{"compound": "monoclinic LiCrBr4", "space_group": "P2/m, no. 10", "method": "Boltzmann equation in r2SCAN+rVV10", "remark": "without scattering by spins", "ratio of the best direction's lattice thermal conductivity to the worst's at 300 K by the Boltzmann equation in r2SCAN": 7.93, "lattice thermal conductivity in its worst direction at 300 K by the Boltzmann equation in r2SCAN [W/(m K)]": 0.69, "mean lattice thermal conductivity in r2SCAN with dispersion forces at 300 K [W/(m K)]": 2.75}